First-principles data

compound	symmetry	method	result
trigonal PbMgS<sub>2</sub>	P3m1	r2SCAN	cell volume 112.6 Å³; number of formula units Z 1
monoclinic ordered Hf<sub>0.5</sub>Ti<sub>1.5</sub>Pd<sub>2</sub>InSb	C2	r2SCAN	cell volume (24 atoms) 480.3 Å³
orthorhombic Ta<sub>2</sub>Mo<sub>5</sub>Co	Pmmm	r2SCAN	cell volume 125.1 Å³; number of formula units Z 1; volume per atom 15.64 Å³
VCl3	P-31m	r²SCAN+D3(BJ)	cell volume 180.6 Å³; number of formula units Z 2